crystal & symmetry & case & functional & result \\
\hline
O$_{13}$Pb$_{3}$Ta$_{4}$ & R3m, no. 160 & element: Pb & PBEsol, harmonic, at constant volume & harmonic heat capacity at 298 K by PBEsol 398 J/(mol K) \\
Cu$_{3}$P$_{8}$Si$_{5}$ & C2, no. 5 & - & a learned potential, quasi-harmonic to first order, at constant pressure, on a structure that the potential relaxed and DFT didn't & heat capacity at constant pressure at 300 K by a learned potential 330 J/(mol K) \\